| crystal | symmetry | method | result |
|---|---|---|---|
| Cu2GaAlSe2S2 | C2, #5 | HSE | theoretical least direct gap 2.18 eV |
| NaFeSe2 | C2/c, #15 | HSE | theoretical least direct gap 2.30 eV |
| CoSCl | C2/m | HSE | theoretical least direct gap 2.54 eV; theoretical band gap with spin-orbit coupling 2.43 eV |
| In2GeSe4 | C2/m | HSE | theoretical least direct gap 0.93 eV; theoretical band gap with spin-orbit coupling 0.54 eV |
| InAlSnO4 | Pc | r2SCAN+rVV10 | theoretical least direct gap 2.71 eV |
| Ba2CuSi2O7 | C2/c | r2SCAN+U | theoretical least direct gap 2.34 eV |
| HT-LCO | - | B3LYP | theoretical least direct gap 4.41 eV |
| Ge2N3H | Cmc2_1, #36 | r²SCAN | theoretical least direct gap 3.75 eV |